At the DFT-LDA level, the (110) face of tetragonal B2CS [I-42d] (7.3 Å slab) (remark: doubtful: it includes the strain energy of another functional's geometry) shows a surface energy γ of 2.1 J m-2. At the r2SCAN+rVV10 level, orthorhombic Rb6Pd3Br4Cl8 [Amm2] shows a formation energy relative to the convex hull of 1 meV/atom, a crystal binding energy relative to isolated atoms of 3.21 eV/atom and a calculated density of 3.48 g cm⁻³. At the DFT (PBEsol) level, AgTlVF6 [F-43m] (-3% biaxial strain in the (111) plane) shows a spin polarization near E_F of 100 %, a largest on-site spin moment of 0.967 Bohr magnetons, a strain energy of 2.526 meV/atom and an average in-plane stress (tensile positive) of -0.691 GPa. According to r2SCAN+rVV10, the (110) face of orthorhombic Sr2Ag4Nb3O10 [Cmmm] has a surface energy γ of 1.1 J m-2. At the r2SCAN+rVV10 shifted to the HSE06 gap level, rhombohedral SrAl2As2 [R-3m] shows a calculated blueshift of the absorption onset from the bandgap of 1.09 eV, a direct-transition absorption onset at α = 10 × 10⁴ cm⁻¹ of 2.30 eV, an absorption coefficient at 589 nm from direct transitions of 6.4 per μm and an ideal solar cell efficiency for a 0.5 μm thick absorber with direct absorption only of 7.5 %. At the r2SCAN meta-GGA level, ScHfNbO6 [P-31c] shows a directionally averaged hole effective mass (harmonic mean) of 1.154 m_0. At the r2SCAN meta-GGA level, the (010) face of orthorhombic Ca2SiS4 [Pnma] (terminated by half a plane of Ca over S, from the bulk band edges) shows a surface electron affinity of 1.8 eV. At the r2SCAN meta-GGA level, tetragonal Fe2Pt [I4/mmm] shows a shear modulus μ of 38 GPa and a modulus of elasticity of 107 GPa. At the r2SCAN+rVV10 level, C16H12Br2F2S2 [P-1] shows an energy offset between the first and second valence bands of 0.00 eV. At the r2SCAN meta-GGA level, tetragonal CsFeF4 [P4/nmm] (remark: not the ground state) shows an E_form of -2.8 eV/atom. According to r2SCAN with HSE06 band edges, interstitial Ga in cubic K2LiGaF6 [Fm-3m] has a (+3/+1) level relative to the valence band maximum of 5.67 eV, a (+3/+1) level's depth below the conduction band minimum of 3.36 eV, a (+1/0) level relative to the valence band maximum of 6.70 eV, a (+1/0) level's depth below the conduction band minimum of 2.33 eV, a (0/−1) level relative to the valence band maximum of 7.01 eV and a (0/−1) level's depth below the conduction band minimum of 2.02 eV. At the r2SCAN meta-GGA level, H-type La2Si2O7 [P-1] shows a Pugh's ratio B/G of 2.74, a compressional wave velocity of 6.10 km s⁻¹, a transverse elastic wave velocity v_t of 3.02 km s⁻¹, an average elastic wave velocity v_m of 3.39 km s⁻¹, a θ_D of 424 K and a minimum phonon thermal conductivity of 1.2 W m-1 K-1.